Simulation summary

Formula, Space group, Case, Theory, Result
RbScO2, "R-3m, #166", evaluated at temperature T = 300 K, DFT-r2SCAN, intragranular κ_lat along the a axis (grain size 100 nm) 7.5 W/m·K; lattice thermal conductivity along the b axis within a single 100 nm grain 7.5 W/m·K; κL along c in a single 100 nm grain 3.4 W/m·K
ScO2, "C2/m, #12", evaluated at temperature T = 300 K, DFT-r2SCAN, intragranular κ_lat along the a axis (grain size 100 nm) 18 W/m·K; lattice thermal conductivity along the b axis within a single 100 nm grain 17 W/m·K; κL along c in a single 100 nm grain 15 W/m·K
FeCrO3, R-3, at 300 K, r2SCAN+U, intragranular κ_lat along the a axis (grain size 100 nm) 9.5 W/m·K; lattice thermal conductivity along the b axis within a single 100 nm grain 9.5 W/m·K; κL along c in a single 100 nm grain 8.8 W/m·K
eveite Mn2(AsO4)(OH), -, evaluated at temperature T = 300 K, r2SCAN+U, lattice thermal conductivity along the b axis within a single 100 nm grain 2.4 W/m·K
Ba5CaTe6, "C2/m, #12", evaluated at temperature T = 300 K, r2SCAN+rVV10, intragranular κ_lat along the a axis (grain size 100 nm) 2.5 W/m·K; lattice thermal conductivity along the b axis within a single 100 nm grain 2.2 W/m·K; κL along c in a single 100 nm grain 2.5 W/m·K
Ba5V3O12Cl, P63/m, at 300 K, DFT-r2SCAN, intragranular κ_lat along the a axis (grain size 100 nm) 0.87 W/m·K; lattice thermal conductivity along the b axis within a single 100 nm grain 0.87 W/m·K; κL along c in a single 100 nm grain 1.1 W/m·K
ScSe2, C2/m, at 300 K, DFT-r2SCAN, intragranular κ_lat along the a axis (grain size 100 nm) 1.5 W/m·K; lattice thermal conductivity along the b axis within a single 100 nm grain 5.4 W/m·K; κL along c in a single 100 nm grain 4.9 W/m·K
NiGaF6, "R-3, #148", evaluated at temperature T = 600 K, r2SCAN+U, intragranular κ_lat along the a axis (grain size 100 nm) 4.1 W/m·K; lattice thermal conductivity along the b axis within a single 100 nm grain 4.1 W/m·K; κL along c in a single 100 nm grain 5.5 W/m·K
Ni2Ge3O8, C2/m, at 300 K, r2SCAN+U, intragranular κ_lat along the a axis (grain size 100 nm) 5.7 W/m·K; lattice thermal conductivity along the b axis within a single 100 nm grain 11 W/m·K; κL along c in a single 100 nm grain 11 W/m·K
YBi2FeO6, "R3, #146", evaluated at temperature T = 300 K, r2SCAN+U, intragranular κ_lat along the a axis (grain size 100 nm) 1.6 W/m·K; lattice thermal conductivity along the b axis within a single 100 nm grain 1.6 W/m·K; κL along c in a single 100 nm grain 1.4 W/m·K
FeAsS, "P21/c, #14", evaluated at temperature T = 600 K, DFT-r2SCAN, intragranular κ_lat along the a axis (grain size 100 nm) 8.9 W/m·K; lattice thermal conductivity along the b axis within a single 100 nm grain 9.2 W/m·K; κL along c in a single 100 nm grain 9.1 W/m·K
HfSe2, "R-3m, #166", evaluated at temperature T = 300 K, r2SCAN+rVV10, intragranular κ_lat along the a axis (grain size 100 nm) 6.1 W/m·K; lattice thermal conductivity along the b axis within a single 100 nm grain 6.1 W/m·K; κL along c in a single 100 nm grain 0.99 W/m·K